Crystal  Symmetry  Method  Remark  Magnetic moment [μB per formula unit]
Br1 I2 Mn1 Rb1  No. 108  r2SCAN+U+rVV10  -  0.00
Zr3Ti2MoN  Fd-3m  r2SCAN meta-GGA  the magnetic order is undecided  0.52
La2MnCo3As4  P-4m2  GGA-PBEsol  -  2.95
Hg2 K2 O3  No. 59  r2SCAN meta-GGA  -  0.00
Ag1 Ni1  No. 166  rev-vdW-DF2  -  0.27
As1 Au1 Si1  No. 160  r2SCAN meta-GGA  -  0.00
Fe4 Se1 Te3  No. 99  vdW-DF-cx  another spin order may be lower  8.57
C2 Mn1 V1  No. 38  GGA-PBEsol  another spin order may be lower  0.51
Br6 Nb1 Ti2  No. 2  r2SCAN+rVV10  -  0.00
Ba2 N2 Pd1 Rh1  No. 47  r2SCAN meta-GGA  -  0.00
Pt4 Sb4 Ti3  No. 38  r2SCAN meta-GGA  -  0.00
lithium niobate-type MgGeO₃  -  r2SCAN meta-GGA  -  0.00
F8 Hf1 Mn1  No. 15  r2SCAN+rVV10  -  0.00
Cr2 Se4 Zn1  No. 227  GGA-PBE  -  5.99
WTeSe  P63mc  r2SCAN+rVV10  -  0.00
WReO5(OH)  Pm  r2SCAN meta-GGA  -  0.00
Co2 Zn1  No. 139  r2SCAN meta-GGA  -  3.6
K1 O1 S1 Ti1  No. 25  GGA-PBE  another spin order may be lower  1.0
Fe3Ga3Si2  P-1  r2SCAN meta-GGA  -  0.00
Ga1 Mn1 S7 Y3  No. 173  r2SCAN meta-GGA  -  0.00
Ba1 O8 P2 Sb1  No. 147  r2SCAN meta-GGA  -  0.00
CCTO (CaCu₃Ti₄O₁₂)  -  r2SCAN meta-GGA  -  0.00
Ga1 La3  No. 221  GGA-PBEsol  -  0.00
Co4 Fe1 Zn1  No. 12  r2SCAN meta-GGA  another spin order may be lower  9.45
Ba1 Li1 Sb1  No. 194  r2SCAN+rVV10  -  0.00
Hf3VN4  Pm-3m  r2SCAN+D3(BJ)  not the ground state  2.54
TeSe2O6  P21/c  r2SCAN+rVV10  -  0.00
Cr2 Ir1 Pt5  No. 65  GGA-PBE  -  4.87
Be1 Mo3  No. 223  GGA-PBE  -  0.00
Al1 Ir1 V6  No. 200  r2SCAN meta-GGA  -  0.00
Ag1 Ba3 O6 Ta1  No. 167  r2SCAN meta-GGA  -  0.00
Sc3MgN  Pm  r2SCAN meta-GGA  -  0.00